DFT results

compound & space group & system & method & remark & top zone-centre optical mode [1/cm] \\
\hline
NiAs-type IrSn & - & at a pressure of 6 GPa & DFT-PBEsol & without LO-TO splitting & 190 \\
CsK2BiO4 & I-42m & at 5 GPa & DFT-r2SCAN & without LO-TO splitting & 655 \\
Nb$_{2}$W$_{3}$Mo$_{4}$ & #164 & - & DFT-HSE06 & without LO-TO splitting & 261 \\
Sc$_{2}$Se$_{3}$ & #15 & - & DFT-PBEsol & without LO-TO splitting & 304 \\
WTiS$_{2}$Se$_{2}$ & #160 & - & rVV10 & without LO-TO splitting & 382 \\
NaGeSbO$_{5}$ & #15 & - & DFT-r2SCAN & without LO-TO splitting & 884 \\
TlCu2InCl6 & R-3 & at 4 GPa & DFT-PBEsol & without LO-TO splitting & 312 \\
ZrIrSb & F-43m & - & DFT-r2SCAN & without LO-TO splitting & 202 \\